With DD-r2SCANH, we obtain for SnZrO3 (Amm2, orthorhombic) ((010) plane strained biaxially by +1%) a calculated energy band gap of 3.39 eV.

Calculations on Mg3VAu12 (P4/mmm, tetragonal) with r²SCAN yield a calculated energy band gap of 0.00 eV.

Calculations on BeCdGe2As4 (I-42m, tetragonal) with HSE yield a calculated energy band gap of 0.22 eV.

With HSE, we obtain for Nd2CuO4 (neodymium cuprate) (I4/mmm, tetragonal) (at p = 6 GPa) (remark: doubtful) a calculated energy band gap of 0.00 eV.

With HSE06+D3, we obtain for C4H5N3O2 (P1) (at 4 GPa) a calculated energy band gap of 2.89 eV.

Calculations on Nb6AlBi (Pm-3) with vdW-DF3-opt1 yield a calculated energy band gap of 0.00 eV.

Calculations on Cr3CoAs4 (P2/m, monoclinic) with HSE yield a calculated energy band gap of 0.00 eV.

With DD-RSH-CAM+SOC, we obtain for Cs4BeAs2 (R-3m, rhombohedral) a calculated energy band gap of 2.08 eV.

Calculations on Rb3La2PaS6 (C2/m, monoclinic) with HSE yield a calculated energy band gap of 0.00 eV.

Calculations on Ba2SiTe2Se2 (P21/m, monoclinic) with HSE yield a calculated energy band gap of 2.30 eV.

With HSE, we obtain for NiMn2O4 (nickel manganite) (Fdd2, orthorhombic) a calculated energy band gap of 2.87 eV.

With HSE, we obtain for MnTa3S6 (P6322, hexagonal) a calculated energy band gap of 0.00 eV. Experiment gives it a band gap of 0 eV (metallic, no gap).

With r²SCAN, we obtain for CePt4P2 (Pnma, orthorhombic) a calculated energy band gap of 0.00 eV.

Calculations on Pd9Sb2Te (P4/mmm, tetragonal) with r²SCAN yield a calculated energy band gap of 0.00 eV.

Calculations on ZrN (zirconium nitride) (P63/mmc, hexagonal) with SCAN yield a calculated energy band gap of 0.00 eV. When ZrN (phase not stated) is measured, the band gap is 0 eV (metallic, no gap).

Calculations on orthorhombic-I zirconia (sheared by +4.5% between the [010] and [001] axes) with HSE yield a calculated energy band gap of 5.38 eV. In experiments on unstrained ZrO2 (phase not stated), the band gap is 5.8 eV.